Simulation summary

Crystal & Space group & System & Theory & Remark & Energy of formation [eV/atom] \\
\hline
tetragonal LaFe2P2 & I4/mmm & - & GGA-PBE & - & -1.00 \\
rhombohedral lutetium(III) telluride (Lu2Te3) & R-3m & - & HSE06+D3 & - & -1.48 \\
rhombohedral Na4H2Cl & R-3m & - & r2SCAN+rVV10 & - & -0.71 \\
hexagonal Al3Ge & P63/mmc & - & r²SCAN & - & 0.17 \\
tetragonal ScMg4 & I4/m & - & LDA & - & 0.03 \\
orthorhombic Li3FeO4 & Cmmm & - & r2SCAN+U & - & -1.73 \\
monoclinic ZnMoCl4 & C2/m & - & r2SCAN+U+rVV10 & - & -1.16 \\
monoclinic H4MgCdO4 & C2/m & - & LDA & doubtful: it includes the strain energy of another functional's geometry & -1.61 \\
NaHF(BF4) & C2 & - & r²SCAN & - & -2.76 \\
rhombohedral cesium tin chloride (CsSnCl3) & R3c & - & r2SCAN+rVV10 & - & -1.71 \\
cubic AcTe & Fm-3m & - & GGA-PBEsol & - & -1.51 \\
orthorhombic CBTSe (BaCu2SnSe4) & Ama2 & - & HSEsol & - & -0.91 \\
cubic Cs2Po & Fm-3m & - & r²SCAN & - & -1.13 \\
NiSi2P3 & Cm & no spin & r²SCAN & - & -0.28 \\
rhombohedral scandium carbodiimide (Sc2(CN2)3) & R-3c & - & r²SCAN & - & -0.86 \\
tetragonal NaAlSi & P4/nmm & - & PET-MAD-S 1.6 (machine-learned potential) & - & -0.14 \\